First-principles data

Q: What does DFT-r2SCAN give for LiZrIrGe (F-43m)?
A: The volume of the unit cell (16 atoms) is 244.1 Å³.

Q: What does DFT-r2SCAN give for BaFeP (P4/nmm)?
A: The volume of the unit cell (6 atoms) is 148.6 Å³.

Task: estimate the r2SCAN+D3(BJ) result for Ti₂TeSe₅ (Pm).
Answer: volume of the unit cell 182.2 Å³, number of formula units Z 1 and volume per atom 22.78 Å³

Task: estimate the DFT (LDA) result for lead hafnate (PbHfO₃) (R3m).
Answer: volume of the unit cell (hexagonal axes) 204.4 Å³, number of atoms in the cell 15 and volume per atom 13.63 Å³

Task: estimate the r2SCAN+rVV10 result for ThTe₅ (Cmcm).
Answer: volume of the unit cell (Z = 4) 781.4 Å³

Q: What does HSE06+D3(BJ) give for TaWCSe2 (P3m1)?
A: The volume of the unit cell (5 atoms) is 78.22 Å³.

Q: What does r2SCAN+rVV10 give for RbTl₂PaCl₈ (P2/m)?
A: The volume of the unit cell is 396.7 Å³ and the number of formula units Z is 1.

Task: estimate the DFT (LDA) result for Ge₂CO₆ (C2).
Answer: volume of the unit cell 190.8 Å³, number of atoms in the cell 18 and volume per atom 10.60 Å³

Q: What does DFT-PBEsol give for Na₃LiO₂ (Pn-3m)?
A: The volume of the unit cell (12 atoms) is 153.9 Å³.

Task: estimate the DFT-r2SCAN result for TaSn (Immm).
Answer: volume of the unit cell 161.0 Å³, number of atoms in the cell 8 and volume per atom 20.12 Å³

Q: What does r2SCAN+rVV10 give for Y4PtCu3 (Pmm2)?
A: The volume of the unit cell (Z = 1) is 171.6 Å³.

Task: estimate the DFT-PBEsol result for α-SnS (Pnma).
Answer: volume of the unit cell 187.3 Å³ and number of atoms in the cell 8

Task: estimate the DFT-r2SCAN result for TiFeN (P4/nmm).
Answer: volume of the unit cell (Z = 2) 63.13 Å³

Task: estimate the MS1 result for palmierite-type Ba₃Nb₂O₈ (R-3m).
Answer: volume of the unit cell (hexagonal axes, 39 atoms) 689.3 Å³ and volume per atom 17.67 Å³

Q: What does MACE-MPA-0 (machine-learned potential) give for FeCoB₂ (Pmc2₁)?
A: The volume of the unit cell is 61.88 Å³ and the number of formula units Z is 2.

Task: estimate the DFT-r2SCAN result for SrLaPt₂ (Amm2).
Answer: volume of the unit cell 205.4 Å³, number of atoms in the cell 8 and volume per atom 25.68 Å³

Q: What does r2SCAN+rVV10 give for α-CsSO2F (Pnma)?
A: The volume of the unit cell (Z = 4) is 402.6 Å³.

Q: What does DFT-r2SCAN give for BaAg₂S₂ (P-3m1)?
A: The volume of the unit cell is 120.6 Å³ and the number of formula units Z is 1.

Task: estimate the DFT-HSE06 result for Y₃GaTe₂ (C2/m).
Answer: volume of the unit cell (Z = 4) 682.3 Å³

Task: estimate the HSEsol result for Be₃Ga₈GeSi₂B₂As₁₆ (P-4).
Answer: volume of the unit cell 629.1 Å³, number of atoms in the cell 32 and volume per atom 19.66 Å³

Task: estimate the rigid-ion Morse (force field) result for zinc metastannate (ZnSnO₃) (R32).
Answer: volume of the unit cell (hexagonal axes, 30 atoms) 334.3 Å³

Task: estimate the DFT-r2SCAN result for In₇AlP₈ (P-42m).
Answer: volume of the unit cell (16 atoms) 399.7 Å³

Q: What does MACE-MPA-0 (machine-learned potential) give for K2TiTeO6 (Fm-3m)?
A: The volume of the unit cell is 495.6 Å³, the number of atoms in the cell is 40 and the volume per atom is 12.39 Å³.

Q: What does DFT-r2SCAN give for Na₆Th₇GeF₃₀ (R-3)?
A: The volume of the unit cell (hexagonal axes, 132 atoms) is 1818 Å³ and the volume per atom is 13.77 Å³.